Simulation summary

Q: What does r2SCAN give for monoclinic Al₃Cu₆Li in P2₁/m?
A: The cell volume V (20 atoms) is 249.2 Å³.

Q: What does r2SCAN+rVV10 give for tetragonal OsTl₂Br₆ in I4/mmm?
A: The volume of the unit cell is 527.4 Å³ and the number of atoms in the cell is 18.

Q: What does N12 give for LaSc3As4Se4 in Pm?
A: The cell volume (Z = 1) is 242.5 Å³.

Task: estimate the PET-OMat-S (machine-learned potential) result for monoclinic CsGeI₂Br in C2.
Answer: cell volume V (20 atoms) 817.6 Å³ and volume per atom 40.88 Å³

Task: estimate the PET-OMAD-S (machine-learned potential) result for YTaO4 in Pmma.
Answer: cell volume V 263.5 Å³ and number of formula units Z 2

Q: What does r2SCAN+rVV10 give for orthorhombic NbTa₃B in Cmcm?
A: The cell volume V (Z = 4) is 305.8 Å³ and the volume per atom is 15.29 Å³.

Task: estimate the r2SCAN result for hexagonal Mg₂BC in P6₃/mmc.
Answer: cell volume (Z = 2) 92.80 Å³

Q: What does WC give for Mn3CoB4 in Pm?
A: The unit cell volume is 64.50 Å³, the number of formula units Z is 1 and the volume per atom is 8.063 Å³.

Q: What does r2SCAN give for cubic Ni₆La₁₂P in Im-3?
A: The cell volume is 1036 Å³, the number of formula units Z is 2 and the volume per atom is 27.26 Å³.

Q: What does r2SCAN+rVV10 give for cubic VAg₃Te₄ in P-43m?
A: The cell volume V (8 atoms) is 252.6 Å³.

Q: What does HSE12s give for orthorhombic ordered In₂Se₀.₅S₀.₅ in Amm2?
A: The unit cell volume is 310.7 Å³ and the number of atoms in the cell is 12.

Q: What does r2SCAN give for Ba3PbBi4O12 in P1?
A: The conventional cell volume is 335.2 Å³, the number of atoms in the cell is 20 and the volume per atom is 16.76 Å³.

Task: estimate the PBEsol result for tetragonal Zn₂CdMgTe₄ in I-4.
Answer: cell volume V (16 atoms) 491.3 Å³

Task: estimate the rev-vdW-DF2 result for rock salt CdTe.
Answer: volume of the unit cell 223.9 Å³ and number of atoms in the cell 8

Q: What does PBE+D3(BJ) give for rhombohedral Bi₃SbSe₆ in R-3m?
A: The unit-cell volume (hexagonal axes, 60 atoms) is 1662 Å³ and the volume per atom is 27.70 Å³.

Task: estimate the r2SCAN result for orthorhombic MoO₃ in P2₁2₁2₁.
Answer: volume of the unit cell 546.9 Å³ and number of atoms in the cell 32

Q: What does PBEsol give for orthorhombic Al₄CuTi in Cmme?
A: The cell volume is 380.8 Å³ and the number of formula units Z is 4.

Task: estimate the r2SCAN result for Chevrel-phase Mo₆ThS₈.
Answer: cell volume V (hexagonal axes, 45 atoms) 826.2 Å³

Task: estimate the PBE result for cubic Bi₃Ba₄ in I-43d.
Answer: unit-cell volume (Z = 4) 1227 Å³

Task: estimate the MACE-MPA-0 (machine-learned potential) result for orthorhombic Ta₂O₅ in Cmmm.
Answer: volume of the conventional unit cell (Z = 2) 198.8 Å³

Q: What does PBE0 give for orthorhombic FeLiF₄ in Cmmm?
A: The conventional cell volume (12 atoms) is 132.9 Å³.

Q: What does r2SCAN give for NaUOsO6 in Cm?
A: The unit-cell volume (Z = 2) is 245.2 Å³ and the volume per atom is 13.62 Å³.

Task: estimate the SCAN+rVV10 result for rhombohedral BaLi₄Sb₂ in R-3m.
Answer: cell volume (hexagonal axes, Z = 3) 514.5 Å³

Q: What does r2SCAN+U give for monoclinic Fe₃Mg₈Cu₉Sb₄O₂₇ in Cm?
A: The unit cell volume is 1194 Å³, the number of atoms in the cell is 102 and the volume per atom is 11.71 Å³.